Hf2AlSi [P2_1/m] was studied in r2SCAN, where its plasma frequency equals 3.82 eV, its rms Fermi velocity equals 4.65 ×10⁵ m/s, its resistivity times mean free path equals 16.7 ×10⁻¹⁶ Ω m², its lowest plasma frequency equals 3.02 eV, its highest plasma frequency equals 4.84 eV and its resistivity times mean free path along best axis equals 10.5 ×10⁻¹⁶ Ω m².
Within r2SCAN, La2Cu4Zn5 [Fmmm] is found to have a plasma frequency of 3.92 eV, a rms Fermi velocity of 4.88 ×10⁵ m/s, a resistivity times mean free path of 16.5 ×10⁻¹⁶ Ω m², a lowest plasma frequency of 3.45 eV, a highest plasma frequency of 4.18 eV and a resistivity times mean free path along best axis of 14.9 ×10⁻¹⁶ Ω m².
Ti3TaAl2C2 [P3m1] was studied in r2SCAN, where its plasma frequency equals 3.21 eV, its rms Fermi velocity equals 4.07 ×10⁵ m/s, its resistivity times mean free path equals 21.1 ×10⁻¹⁶ Ω m², its lowest plasma frequency equals 2.17 eV, its highest plasma frequency equals 3.62 eV and its resistivity times mean free path along best axis equals 17.0 ×10⁻¹⁶ Ω m².
Mn3AsO8 [P6_3mc] was studied in r²SCAN+U, where its plasma frequency equals 1.34 eV, its rms Fermi velocity equals 1.85 ×10⁵ m/s, its resistivity times mean free path equals 52.1 ×10⁻¹⁶ Ω m², its lowest plasma frequency equals 1.33 eV, its highest plasma frequency equals 1.35 eV and its resistivity times mean free path along best axis equals 48.2 ×10⁻¹⁶ Ω m².